- Rb3Y3TiSe8 (R-3m): r²SCAN+rVV10 average atomic basin volume of rubidium from Bader analysis 28.3 Å^3, average atomic basin volume of yttrium from Bader analysis 15.2 Å^3, average atomic basin volume of titanium from Bader analysis 10.2 Å^3, average atomic basin volume of selenium from Bader analysis 37.5 Å^3
- Li2AgI3 (#9): r²SCAN+rVV10 average atomic basin volume of lithium from Bader analysis 4.1 Å^3, average atomic basin volume of silver from Bader analysis 25.6 Å^3, average atomic basin volume of iodine from Bader analysis 54.0 Å^3
- CaLaNi2Ge4 (#38): DFT-r2SCAN average atomic basin volume of calcium from Bader analysis 13.7 Å^3, average atomic basin volume of lanthanum from Bader analysis 21.4 Å^3, average atomic basin volume of nickel from Bader analysis 15.0 Å^3, average atomic basin volume of germanium from Bader analysis 21.4 Å^3
- Cr3TeBr7 (P3m1): r²SCAN+U+rVV10 average atomic basin volume of chromium from Bader analysis 10.7 Å^3, average atomic basin volume of tellurium from Bader analysis 35.5 Å^3, average atomic basin volume of bromine from Bader analysis 32.3 Å^3
- FeIr2 (#12): DFT-r2SCAN average atomic basin volume of iron from Bader analysis 9.5 Å^3, average atomic basin volume of iridium from Bader analysis 15.6 Å^3
- SrAu2Ga2 (#129): DFT-r2SCAN average atomic basin volume of strontium from Bader analysis 18.9 Å^3, average atomic basin volume of gold from Bader analysis 27.0 Å^3, average atomic basin volume of gallium from Bader analysis 17.0 Å^3